spinel zinc manganite was studied in PBE+U, where its spin moment of Mn equals 3.38 μB.